First-principles data

1. TlF3 (thallium(III) fluoride) (space group Pnma): r²SCAN unit cell volume 200.5 Å³, number of atoms in the cell 16
2. YNbN2 (space group P63/mmc): r²SCAN+rVV10 unit-cell volume (8 atoms) 96.80 Å³
3. PdPt3Cu4 (space group Im-3m): GGA-PBEsol unit cell volume 210.0 Å³, number of atoms in the cell 16, volume per atom 13.12 Å³
4. Ag2S3 (space group Fdd2): r²SCAN+rVV10 volume of the conventional unit cell 892.8 Å³, number of atoms in the cell 40